First-principles data

According to r²SCAN, tetragonal Sr<sub>2</sub>Ag<sub>5</sub>Ga<sub>2</sub> (P4/mmm) has a convex hull distance ΔE<sub>hull</sub> of 120 meV per atom, a cohesive energy of 2.83 eV atom⁻¹, a density of states at the Fermi level of 0.41 per eV per atom, an unenhanced Sommerfeld coefficient γ of 8.73 mJ/(mol K²) and a mass per unit volume of 7.08 g cm⁻³.
At the PBEsol+DMFT level, orthorhombic TiIr (Cmcm) shows a Sommerfeld coefficient γ of 4.730 mJ/(mol K²).
At the r²SCAN level, tetragonal Mg<sub>2</sub>TaPd<sub>9</sub> (P4/mmm) shows a convex hull distance ΔE<sub>hull</sub> of 20 meV per atom, a cohesive energy of 4.53 eV atom⁻¹, a density of states at the Fermi level of 0.64 per eV per atom, an unenhanced Sommerfeld coefficient γ of 18.0 mJ/(mol K²), a mass per unit volume of 10.8 g cm⁻³ and a formation energy with SOC of -0.507 eV atom⁻¹.
According to r²SCAN, hexagonal BaGa<sub>2</sub>O<sub>4</sub> (barium gallate) (P6<sub>3</sub>) has an entropy of lattice vibrations at 50 K of 18.2 J/(mol K), an entropy of lattice vibrations at 100 K of 53.2 J/(mol K), an entropy of lattice vibrations at 200 K of 116.9 J/(mol K), an entropy of lattice vibrations at 298 K of 166.6 J/(mol K), an entropy of lattice vibrations at 600 K of 272.3 J/(mol K) and an entropy of lattice vibrations at 1000 K of 357.7 J/(mol K).